When cubic antiperovskite Ca₃SbN is calculated with HSE, the calculated min. direct gap is 1.09 eV. Measurements on ThB6 (Pm-3m) find a density of 7.1 g/cm³ (given as specific gravity). Measurements on ThB6 (cubic, Pm-3m) find a cohesive energy of 6.26 eV per atom (atomization energy from thermochemical data at 298 K). When the thorium boride ThB₆ (space group Pm3̄m) (spin polarization neglected) is calculated with GGA-PBE, the ρ_calc is 7.11 g/cm3, the atomization energy per atom is 6.74 eV per atom and the DOS(EF) is 0.21 per eV per atom. We ran r2SCAN+rVV10 on the cesium tin bromide CsSnBr₃ (space group P2₁/c) and found that its ΔHf is -1.36 eV per atom. We ran G₀W₀@r2SCAN (with r2SCAN's spin-orbit coupling added) on LiInSe2 (space group R-3m) and found that its calculated spin-orbit-corrected G0W0 minimum direct gap is 2.16 eV and its calculated energy difference between the lowest direct and fundamental quasiparticle gaps (G₀W₀ including spin–orbit coupling) is 0.23 eV. We ran PET-OMAD-S (machine-learned potential) on CaCu2Si2 (space group I4/mmm) and found that its G_VRH is 60.59 GPa, its E_VRH is 150.2 GPa, its stiffness matrix element C11 is 174.6 GPa, its stiffness matrix element C12 is 39.26 GPa, its stiffness matrix element C13 is 63.55 GPa and its stiffness matrix element C33 is 186.9 GPa. We ran HSE06@PBE on CuAu-ordered Ga₀.₅Al₀.₅N (-0.5% equibiaxial strain in (001)) and found that its calculated bandgap energy is 4.19 eV. When the lithium indium gallium telluride Li₂InGaTe₄ (space group I4̄) is calculated with PET-OMAD-S (machine-learned potential), the V/N is 30.9 Å³ per atom. When the erbium yttrium chloride ErYCl₆ (space group P3̄) is calculated with r²SCAN, the ρ_calc is 3.99 g/cm3 and the energy above the lowest-energy combination of other phases is 35 meV/atom. We ran PBE+D3(BJ) on a 2D slab of ordered In₀.₅Ga₀.₅S (parallel-stacked bilayer, S on top of In) and found that its binding energy per unit area between the two layers is 0.286 J/m². We ran r2SCAN+rVV10 on Li3NdC (space group P4mm) and found that its ρ_calc is 2.72 g/cm3, its energy above the lowest-energy combination of other phases is 67 meV/atom and its DOS(EF) is 0.56 per eV per atom. When Eu2O3 (space group R-3c) is calculated with r²SCAN, the largest atomic magnetic moment is 5.95 μB, the magnetization is 1.80 T and the energetic preference for ferromagnetism over the lowest-lying alternative ordering is 6 meV per magnetic atom. We ran r²SCAN on the potassium scandium tin oxide KScSn₂O₆ (space group C2/m) and found that its ρ_calc is 4.67 g/cm3, its energy above the lowest-energy combination of other phases is 25 meV/atom and its atomization energy per atom is 5.20 eV per atom. When ThNTe2 (space group Cmcm) is calculated with rev-vdW-DF2, the V/N is 26.2 Å³ per atom. We ran GGA-PBE on Bi4PO4Br (space group C2/m) and found that its V/N is 19.9 Å³ per atom. When intermetallic LiHfRhPt (space group F4̄3m) is calculated with GGA-PBEsol, the V/N is 15.1 Å³ per atom. When intermetallic BaZn (space group Pm3̄m) is calculated with PET-OMat-S (machine-learned potential), the V/N is 35.1 Å³ per atom.